{"formula": "RbBaHgBi", "sg": "F-43m", "xc": "r²SCAN", "volume of the unit cell [Å³]": 626.0, "number of formula units Z": 4}
{"formula": "NbTi3Si4", "sg": "Pmmm", "xc": "PET-MAD-S 1.6 (machine-learned potential)", "volume of the unit cell [Å³]": 118.3, "number of atoms in the cell": 8}
{"formula": "AlTe", "sg": "P6_3/mmc", "xc": "optB86b-vdW", "unit cell volume [Å³]": 250.7, "number of formula units Z": 4, "volume per atom [Å³]": 31.34}
{"formula": "Sc3InGa2Al4Sb10", "sg": "C2", "xc": "PET-MAD-S 1.6 (machine-learned potential)", "volume of the unit cell (Z = 2) [Å³]": 1270}
{"formula": "GeTi3O8", "sg": "C2", "xc": "rigid-ion Morse (force field)", "volume of the conventional unit cell (Z = 2) [Å³]": 543.3}
{"formula": "ordered K0.5Li0.5BeF3", "sg": "P4_2/n", "xc": "r²SCAN+rVV10", "cell volume V [Å³]": 1122, "number of atoms in the cell": 80}
{"formula": "ScNi3B2", "sg": "P6/mmm", "xc": "GGA-PBEsol", "unit cell volume (6 atoms) [Å³]": 61.18}
{"formula": "Ba7Hf(BO3)6", "sg": "R-3", "xc": "r²SCAN", "cell volume V (hexagonal axes, 96 atoms) [Å³]": 1447, "volume per atom [Å³]": 15.07}
{"formula": "ordered Sc0.6Ga0.2Al0.2N", "sg": "Imm2", "xc": "HSE06", "unit cell volume (20 atoms) [Å³]": 207.9}
{"formula": "ordered Cs0.5Rb0.5Li2Bi", "sg": "Pmm2", "xc": "LDA", "unit cell volume [Å³]": 239.5, "number of atoms in the cell": 8}
{"formula": "KNaCdTe2", "sg": "C2/m", "xc": "GGA-PBE", "unit-cell volume [Å³]": 726.6, "number of formula units Z": 4, "volume per atom [Å³]": 36.33}
{"formula": "Cu3Au-type TiPt3", "xc": "MACE-MPA-0 (machine-learned potential)", "conventional cell volume [Å³]": 61.31, "number of atoms in the cell": 4}
{"formula": "Cs4InF5", "sg": "I4", "xc": "PET-MAD-S 1.6 (machine-learned potential)", "cell volume (Z = 2) [Å³]": 513.2}
{"formula": "Sr4Ag3AuP2Sb2", "sg": "Imm2", "xc": "r²SCAN", "volume of the unit cell [Å³]": 624.2, "number of atoms in the cell": 24, "volume per atom [Å³]": 26.01}
{"formula": "Ti3MoIr2", "sg": "Cmmm", "xc": "GGA-PBEsol", "volume of the conventional unit cell (Z = 2) [Å³]": 175.8, "volume per atom [Å³]": 14.65}
{"formula": "BaCuO2", "sg": "P3_121", "xc": "GGA-PBEsol", "cell volume [Å³]": 190.2, "number of atoms in the cell": 12}
{"formula": "CaW2O6", "sg": "Pmn21", "xc": "r²SCAN+U", "unit cell volume [Å³]": 227.3, "number of atoms in the cell": 18}
{"formula": "rock salt InAs", "sg": "Fm-3m", "xc": "GFN1-xTB (tight binding)", "conventional cell volume (Z = 4) [Å³]": 156.0}
{"formula": "CsRbO2", "sg": "C2221", "xc": "r²SCAN", "unit cell volume [Å³]": 387.4, "number of atoms in the cell": 16, "volume per atom [Å³]": 24.21}
{"formula": "Na3BaSr2AsSb2", "sg": "Amm2", "xc": "r²SCAN", "volume of the unit cell (18 atoms) [Å³]": 569.4}
{"formula": "YSc4AlN6", "sg": "P-3m1", "xc": "LDA", "cell volume V (12 atoms) [Å³]": 130.5, "volume per atom [Å³]": 10.87}
{"formula": "orthorhombic ZnSnN2", "sg": "Pna2_1", "xc": "r²SCAN", "unit cell volume [Å³]": 215.8, "number of atoms in the cell": 16}
{"formula": "YNi3Ge2", "sg": "C2/m", "xc": "r²SCAN", "volume of the conventional unit cell [Å³]": 531.7, "number of atoms in the cell": 36}
{"formula": "Ag5Mg", "sg": "R32", "xc": "r²SCAN+D3(BJ)", "unit cell volume (hexagonal axes, Z = 3) [Å³]": 305.6, "volume per atom [Å³]": 16.98}